Calculated properties

When Ga4InAg4 (No. 137) is calculated with r2SCAN, the product of resistivity and electron mean free path along the least favourable axis is 19.6 ×10⁻¹⁶ Ω m².
When Tl3Pu2HfSe6 (C2/m) is calculated with r²SCAN+rVV10, the product of resistivity and electron mean free path along the least favourable axis is 486 ×10⁻¹⁶ Ω m² and the spin polarization of the current is 100 %.
We ran r²SCAN+rVV10 on 1T-RhTe2 (P-3m1) and found that its product of resistivity and electron mean free path along the least favourable axis is 19.4 ×10⁻¹⁶ Ω m².
When Y2CuAu4Ga3 (P-4m2) is calculated with r2SCAN, the product of resistivity and electron mean free path along the least favourable axis is 25.4 ×10⁻¹⁶ Ω m².
When ordered LaTe0.75S0.25 (No. 65) is calculated with r²SCAN+rVV10, the product of resistivity and electron mean free path along the least favourable axis is 58.4 ×10⁻¹⁶ Ω m².
When AuSrBaSi3 (No. 69) is calculated with r2SCAN, the product of resistivity and electron mean free path along the least favourable axis is 149 ×10⁻¹⁶ Ω m².
We ran r²SCAN+rVV10 on Bi2Rh2Ba (No. 11) and found that its product of resistivity and electron mean free path along the least favourable axis is 52.9 ×10⁻¹⁶ Ω m².
When NiFe2 (No. 62) is calculated with r2SCAN, the product of resistivity and electron mean free path along the least favourable axis is 12.1 ×10⁻¹⁶ Ω m² and the spin polarization of the current is 77 %.
We ran r2SCAN on Ir6TiMg5 (No. 71) and found that its product of resistivity and electron mean free path along the least favourable axis is 17.0 ×10⁻¹⁶ Ω m².
When Os3PuB2 (No. 191) is calculated with r2SCAN, the product of resistivity and electron mean free path along the least favourable axis is 15.9 ×10⁻¹⁶ Ω m².
We ran r2SCAN on Pt3MgSr2Sb4 (No. 115) and found that its product of resistivity and electron mean free path along the least favourable axis is 46.6 ×10⁻¹⁶ Ω m².
We ran r2SCAN on La8Ir5Pt (I-4) and found that its product of resistivity and electron mean free path along the least favourable axis is 31.0 ×10⁻¹⁶ Ω m².
When VTa2Se2S4 (No. 160) is calculated with r²SCAN+rVV10, the product of resistivity and electron mean free path along the least favourable axis is 967 ×10⁻¹⁶ Ω m² and the spin polarization of the current is 22 %.
When AlPtTe4 (No. 12) is calculated with r²SCAN+rVV10, the product of resistivity and electron mean free path along the least favourable axis is 37.2 ×10⁻¹⁶ Ω m².
We ran r2SCAN on Ru4CrTi5 (No. 123) and found that its product of resistivity and electron mean free path along the least favourable axis is 28.1 ×10⁻¹⁶ Ω m² and its spin polarization of the current is 11 %.
We ran r2SCAN on Nb14TaHf (No. 65) and found that its product of resistivity and electron mean free path along the least favourable axis is 7.92 ×10⁻¹⁶ Ω m².
We ran r2SCAN on Ga2Cu2PdIrTi2 (No. 115) and found that its product of resistivity and electron mean free path along the least favourable axis is 16.6 ×10⁻¹⁶ Ω m².
When Ru6Ti5As (No. 71) is calculated with r2SCAN, the product of resistivity and electron mean free path along the least favourable axis is 41.4 ×10⁻¹⁶ Ω m².
We ran r2SCAN on PdCa2P3 (No. 69) and found that its product of resistivity and electron mean free path along the least favourable axis is 80.0 ×10⁻¹⁶ Ω m².
When RuScB4 (No. 65) is calculated with r2SCAN, the product of resistivity and electron mean free path along the least favourable axis is 29.7 ×10⁻¹⁶ Ω m².
We ran r2SCAN on Ga5PdCa2 (No. 63) and found that its product of resistivity and electron mean free path along the least favourable axis is 42.7 ×10⁻¹⁶ Ω m².
We ran r2SCAN on AlAg4Li4 (No. 139) and found that its product of resistivity and electron mean free path along the least favourable axis is 13.5 ×10⁻¹⁶ Ω m².
When RuNi3La2Si4 (No. 115) is calculated with r2SCAN, the product of resistivity and electron mean free path along the least favourable axis is 91.5 ×10⁻¹⁶ Ω m².
We ran r2SCAN on Mn6CoIr (Amm2) and found that its product of resistivity and electron mean free path along the least favourable axis is 38.6 ×10⁻¹⁶ Ω m² and its spin polarization of the current is 33 %.
We ran r2SCAN on Hf2Fe3Si (P63/mmc) and found that its product of resistivity and electron mean free path along the least favourable axis is 33.0 ×10⁻¹⁶ Ω m² and its spin polarization of the current is 33 %.
When Ga2Rh3Mg (No. 191) is calculated with r2SCAN, the product of resistivity and electron mean free path along the least favourable axis is 25.8 ×10⁻¹⁶ Ω m².
When tetragonal diplatinum silicide is calculated with r2SCAN, the product of resistivity and electron mean free path along the least favourable axis is 16.9 ×10⁻¹⁶ Ω m².
We ran r2SCAN on SnNiHf10Sb4 (No. 97) and found that its product of resistivity and electron mean free path along the least favourable axis is 39.7 ×10⁻¹⁶ Ω m².
We ran r2SCAN on V4Ge2CN (P-3m1) and found that its product of resistivity and electron mean free path along the least favourable axis is 26.2 ×10⁻¹⁶ Ω m².
When Mg3NiSi3 (C2/m) is calculated with r2SCAN, the product of resistivity and electron mean free path along the least favourable axis is 26.5 ×10⁻¹⁶ Ω m².
When Ag2La4S (No. 12) is calculated with r2SCAN, the product of resistivity and electron mean free path along the least favourable axis is 43.9 ×10⁻¹⁶ Ω m² and the spin polarization of the current is -4 %.
We ran r2SCAN on Mn2MoV3 (No. 123) and found that its product of resistivity and electron mean free path along the least favourable axis is 83.9 ×10⁻¹⁶ Ω m².